{"formula": "Co2PdTa4S12", "sg": "C2/m", "xc": "r²SCAN+rVV10", "ΔE_hull [meV per atom]": 0.0, "cohesive energy (E_coh) [eV per atom]": 5.44, "density of states at the Fermi energy [per eV per atom]": 0.03, "bare Sommerfeld coefficient [mJ/(mol K²)]": 1.3, "mass density [g/cm3]": 6.16, "E_form (SOC) [eV per atom]": -0.983}
{"formula": "gamma-Mg17Al12", "xc": "r2SCAN meta-GGA", "ΔE_hull [meV per atom]": 1, "cohesive energy (E_coh) [eV per atom]": 2.51, "density of states at the Fermi energy [per eV per atom]": 0.34, "bare Sommerfeld coefficient [mJ/(mol K²)]": 23.2, "mass density [g/cm3]": 2.14}
{"formula": "Ta3Nb4Co6", "sg": "R-3m", "xc": "r2SCAN meta-GGA", "ΔE_hull [meV per atom]": 49, "cohesive energy (E_coh) [eV per atom]": 6.10, "density of states at the Fermi energy [per eV per atom]": 1.00, "bare Sommerfeld coefficient [mJ/(mol K²)]": 30.7, "mass density [g/cm3]": 11.36, "E_form (SOC) [eV per atom]": -0.112}
{"formula": "La2IrAgIn", "sg": "P2_1/m", "xc": "r2SCAN meta-GGA", "ΔE_hull [meV per atom]": 49, "cohesive energy (E_coh) [eV per atom]": 4.65, "density of states at the Fermi energy [per eV per atom]": 0.66, "bare Sommerfeld coefficient [mJ/(mol K²)]": 7.80, "mass density [g/cm3]": 8.71, "E_form (SOC) [eV per atom]": -0.592}
{"formula": "PaCu4Al2", "sg": "I4/mmm", "xc": "r2SCAN meta-GGA", "ΔE_hull [meV per atom]": 22, "cohesive energy (E_coh) [eV per atom]": 4.40, "density of states at the Fermi energy [per eV per atom]": 0.51, "bare Sommerfeld coefficient [mJ/(mol K²)]": 8.40, "mass density [g/cm3]": 8.69, "E_form (SOC) [eV per atom]": -0.256}
{"formula": "Ti5IrZn4", "sg": "P4/mmm", "xc": "r2SCAN meta-GGA", "ΔE_hull [meV per atom]": 60, "cohesive energy (E_coh) [eV per atom]": 4.01, "density of states at the Fermi energy [per eV per atom]": 0.57, "bare Sommerfeld coefficient [mJ/(mol K²)]": 13.4, "mass density [g/cm3]": 7.61, "E_form (SOC) [eV per atom]": -0.366}
{"formula": "Pd7InP2", "sg": "I4/mmm", "xc": "r2SCAN meta-GGA", "ΔE_hull [meV per atom]": 22, "cohesive energy (E_coh) [eV per atom]": 4.34, "density of states at the Fermi energy [per eV per atom]": 0.40, "bare Sommerfeld coefficient [mJ/(mol K²)]": 9.4, "mass density [g/cm3]": 9.89}
{"formula": "Pt2Ge5", "sg": "C2/c", "xc": "r2SCAN meta-GGA", "ΔE_hull [meV per atom]": 113, "cohesive energy (E_coh) [eV per atom]": 4.57, "density of states at the Fermi energy [per eV per atom]": 0.22, "bare Sommerfeld coefficient [mJ/(mol K²)]": 3.64, "mass density [g/cm3]": 10.06, "E_form (SOC) [eV per atom]": -0.170}
{"formula": "CaCr4S8", "sg": "R-3m", "xc": "r2SCAN meta-GGA", "ΔE_hull [meV per atom]": 61, "cohesive energy (E_coh) [eV per atom]": 4.17, "density of states at the Fermi energy [per eV per atom]": 0.45, "bare Sommerfeld coefficient [mJ/(mol K²)]": 13.9, "mass density [g/cm3]": 3.12}
{"formula": "LuRu2", "sg": "P63/mmc", "xc": "r2SCAN meta-GGA", "ΔE_hull [meV per atom]": 0.0, "cohesive energy (E_coh) [eV per atom]": 6.03, "density of states at the Fermi energy [per eV per atom]": 1.00, "bare Sommerfeld coefficient [mJ/(mol K²)]": 7.05, "mass density [g/cm3]": 12.29}
{"formula": "La2YAl2", "sg": "P4/mbm", "xc": "r2SCAN meta-GGA", "ΔE_hull [meV per atom]": 61, "cohesive energy (E_coh) [eV per atom]": 4.16, "density of states at the Fermi energy [per eV per atom]": 1.05, "bare Sommerfeld coefficient [mJ/(mol K²)]": 12.40, "mass density [g/cm3]": 4.59}
{"formula": "Ti2VMo", "sg": "Fm-3m", "xc": "r2SCAN meta-GGA", "ΔE_hull [meV per atom]": 25, "cohesive energy (E_coh) [eV per atom]": 4.96, "density of states at the Fermi energy [per eV per atom]": 0.96, "bare Sommerfeld coefficient [mJ/(mol K²)]": 9.08, "mass density [g/cm3]": 6.34}
{"formula": "Ca2NiIr4Ge3", "sg": "P-4m2", "xc": "r2SCAN meta-GGA", "ΔE_hull [meV per atom]": 37, "cohesive energy (E_coh) [eV per atom]": 5.49, "density of states at the Fermi energy [per eV per atom]": 0.40, "bare Sommerfeld coefficient [mJ/(mol K²)]": 9.5, "mass density [g/cm3]": 10.7, "E_form (SOC) [eV per atom]": -0.578}
{"formula": "Ti3Ta3Ge4", "sg": "Amm2", "xc": "r2SCAN meta-GGA", "ΔE_hull [meV per atom]": 0.0, "cohesive energy (E_coh) [eV per atom]": 5.94, "density of states at the Fermi energy [per eV per atom]": 0.33, "bare Sommerfeld coefficient [mJ/(mol K²)]": 7.7, "mass density [g/cm3]": 10.06, "E_form (SOC) [eV per atom]": -0.597}
{"formula": "VCuGa", "sg": "I4mm", "xc": "r2SCAN meta-GGA", "ΔE_hull [meV per atom]": 72, "cohesive energy (E_coh) [eV per atom]": 3.94, "density of states at the Fermi energy [per eV per atom]": 0.41, "bare Sommerfeld coefficient [mJ/(mol K²)]": 2.88, "mass density [g/cm3]": 7.67}
{"formula": "MnTaTe5", "sg": "Cmcm", "xc": "r²SCAN+rVV10", "ΔE_hull [meV per atom]": 22, "cohesive energy (E_coh) [eV per atom]": 3.83, "density of states at the Fermi energy [per eV per atom]": 0.20, "bare Sommerfeld coefficient [mJ/(mol K²)]": 3.29, "mass density [g/cm3]": 7.40, "E_form (SOC) [eV per atom]": -0.348}
{"formula": "Ru5Rh4", "sg": "I4/mmm", "xc": "r2SCAN meta-GGA", "ΔE_hull [meV per atom]": 42, "cohesive energy (E_coh) [eV per atom]": 5.88, "density of states at the Fermi energy [per eV per atom]": 0.87, "bare Sommerfeld coefficient [mJ/(mol K²)]": 18.45, "mass density [g/cm3]": 12.43}
{"formula": "Zr3Pd2Al", "sg": "P4/mmm", "xc": "r2SCAN meta-GGA", "ΔE_hull [meV per atom]": 93, "cohesive energy (E_coh) [eV per atom]": 5.36, "density of states at the Fermi energy [per eV per atom]": 0.91, "bare Sommerfeld coefficient [mJ/(mol K²)]": 12.84, "mass density [g/cm3]": 7.69}
{"formula": "TaNbCrMn", "sg": "F-43m", "xc": "r2SCAN meta-GGA", "ΔE_hull [meV per atom]": 104, "cohesive energy (E_coh) [eV per atom]": 5.24, "density of states at the Fermi energy [per eV per atom]": 0.52, "bare Sommerfeld coefficient [mJ/(mol K²)]": 4.84, "mass density [g/cm3]": 10.92, "E_form (SOC) [eV per atom]": 0.033}
{"formula": "Sc6SiP2S3", "sg": "C2/m", "xc": "r2SCAN meta-GGA", "ΔE_hull [meV per atom]": 20, "cohesive energy (E_coh) [eV per atom]": 5.50, "density of states at the Fermi energy [per eV per atom]": 0.29, "bare Sommerfeld coefficient [mJ/(mol K²)]": 8.2, "mass density [g/cm3]": 3.39}
{"formula": "VNiPt14", "sg": "P4/mmm", "xc": "r2SCAN meta-GGA", "ΔE_hull [meV per atom]": 19, "cohesive energy (E_coh) [eV per atom]": 5.73, "density of states at the Fermi energy [per eV per atom]": 1.23, "bare Sommerfeld coefficient [mJ/(mol K²)]": 46.2, "mass density [g/cm3]": 19.8, "E_form (SOC) [eV per atom]": -0.162}
{"formula": "CaCrZr2N4", "sg": "Cmcm", "xc": "r2SCAN meta-GGA", "ΔE_hull [meV per atom]": 139, "cohesive energy (E_coh) [eV per atom]": 5.97, "density of states at the Fermi energy [per eV per atom]": 0.29, "bare Sommerfeld coefficient [mJ/(mol K²)]": 5.44, "mass density [g/cm3]": 5.43}
{"formula": "Y2NiPd", "sg": "P2_1/m", "xc": "r2SCAN meta-GGA", "ΔE_hull [meV per atom]": 11, "cohesive energy (E_coh) [eV per atom]": 4.88, "density of states at the Fermi energy [per eV per atom]": 0.70, "bare Sommerfeld coefficient [mJ/(mol K²)]": 6.64, "mass density [g/cm3]": 6.73}
{"formula": "Pa6C5H", "sg": "C2/m", "xc": "r2SCAN meta-GGA", "ΔE_hull [meV per atom]": 0.0, "cohesive energy (E_coh) [eV per atom]": 7.10, "density of states at the Fermi energy [per eV per atom]": 0.62, "bare Sommerfeld coefficient [mJ/(mol K²)]": 17.4, "mass density [g/cm3]": 12.57, "E_form (SOC) [eV per atom]": -0.588}
{"formula": "Ru4Rh3Pt2", "sg": "C2/m", "xc": "r2SCAN meta-GGA", "ΔE_hull [meV per atom]": 33, "cohesive energy (E_coh) [eV per atom]": 5.87, "density of states at the Fermi energy [per eV per atom]": 0.94, "bare Sommerfeld coefficient [mJ/(mol K²)]": 19.98, "mass density [g/cm3]": 14.59, "E_form (SOC) [eV per atom]": 0.000}
{"formula": "SrFe4Sn6", "sg": "Fmm2", "xc": "r2SCAN meta-GGA", "ΔE_hull [meV per atom]": 159, "cohesive energy (E_coh) [eV per atom]": 3.64, "density of states at the Fermi energy [per eV per atom]": 0.40, "bare Sommerfeld coefficient [mJ/(mol K²)]": 10.3, "mass density [g/cm3]": 7.20, "E_form (SOC) [eV per atom]": -0.005}
{"formula": "Li2CuRhO4", "sg": "P2/m", "xc": "r2SCAN meta-GGA", "ΔE_hull [meV per atom]": 22, "cohesive energy (E_coh) [eV per atom]": 4.34, "density of states at the Fermi energy [per eV per atom]": 0.39, "bare Sommerfeld coefficient [mJ/(mol K²)]": 7.44, "mass density [g/cm3]": 5.45}
{"formula": "Sc3P2", "sg": "Pnma", "xc": "r2SCAN meta-GGA", "ΔE_hull [meV per atom]": 19, "cohesive energy (E_coh) [eV per atom]": 5.18, "density of states at the Fermi energy [per eV per atom]": 0.70, "bare Sommerfeld coefficient [mJ/(mol K²)]": 8.30, "mass density [g/cm3]": 3.44}
{"formula": "PdZn2Al", "sg": "P6_3/mmc", "xc": "r2SCAN meta-GGA", "ΔE_hull [meV per atom]": 67, "cohesive energy (E_coh) [eV per atom]": 3.07, "density of states at the Fermi energy [per eV per atom]": 0.21, "bare Sommerfeld coefficient [mJ/(mol K²)]": 2.00, "mass density [g/cm3]": 7.18}
{"formula": "Sr4Mg", "sg": "I4/mmm", "xc": "r2SCAN meta-GGA", "ΔE_hull [meV per atom]": 23, "cohesive energy (E_coh) [eV per atom]": 1.79, "density of states at the Fermi energy [per eV per atom]": 1.00, "bare Sommerfeld coefficient [mJ/(mol K²)]": 11.80, "mass density [g/cm3]": 2.53}
{"formula": "Sc3NiIr", "sg": "Pmmn", "xc": "r2SCAN meta-GGA", "ΔE_hull [meV per atom]": 82, "cohesive energy (E_coh) [eV per atom]": 5.40, "density of states at the Fermi energy [per eV per atom]": 0.95, "bare Sommerfeld coefficient [mJ/(mol K²)]": 11.20, "mass density [g/cm3]": 6.96, "E_form (SOC) [eV per atom]": -0.625}
{"formula": "Mg4HfNb3N8", "sg": "R-3m", "xc": "r2SCAN meta-GGA", "ΔE_hull [meV per atom]": 85, "cohesive energy (E_coh) [eV per atom]": 5.74, "density of states at the Fermi energy [per eV per atom]": 0.25, "bare Sommerfeld coefficient [mJ/(mol K²)]": 9.3, "mass density [g/cm3]": 6.52, "E_form (SOC) [eV per atom]": -1.318}